- B4 Ca1 H20 N2 (Aea2, orthorhombic): r²SCAN+rVV10 number of electrons in occupied 2p states per B atom 2.6, B 2p-band center vs. VBM (occupied states) -1.21 eV, number of electrons in occupied 2p states per N atom 4.2, N 2p-band center vs. VBM (occupied states) -5.82 eV, number of electrons in occupied 1s states per H atom 0.9, H 1s-band center vs. VBM (occupied states) -2.91 eV